DFT results

When Mg2Si (Fm-3m) is measured, the band gap is 0.77 eV (antifluorite, 0 K, indirect). At the evGW0 level, Mg2Si (Fm-3m) shows a calculated band gap of 0.81 eV.